We ran HSE06 on CsGeBrCl₂ [Cm] and found that its calculated E_g^dir is 1.74 eV. We ran r2SCAN on zinc cadmium selenocyanate [P1] and found that its net magnetization is 0.00 μB/atom. When Rb₂At₆IBr [P1] is calculated with HSE06, the calculated E_g^dir is 2.20 eV. When KCuZrTe₃ [Cmcm] is calculated with r2SCAN, the density is 5.35 g cm⁻³, the energy relative to competing phases is -41 meV/atom, the atomization energy per atom is 3.83 eV per atom and the DOS at the Fermi level is 0.04 per eV per atom.